Simulation summary

According to SG4, Ga5 In1 P2 Sb4 [P3m1, #156] (1 GPa) has a volume of 25.9 Å³ per atom.
At the r2SCAN+rVV10 level, Ag1 Bi1 Mg1 [F-43m, #216] shows a shear modulus of 18 GPa and a Young's modulus of 49 GPa.
At the r2SCAN meta-GGA level, YCoAl2 [Cmmm] shows a nearest neighbours (Co–Al) of 2.37 Å and a nearest neighbours (Y–Al) of 3.09 Å.
At the r2SCAN meta-GGA level, interstitial F at the C54-TiSi2(311)/Si(111) interface (1.3×10¹⁴/cm²) (remark: another sort of site lies lower; an idealized interface; this method failed its lab check) shows a shift of the electron barrier (doped less clean) of 0.01 eV.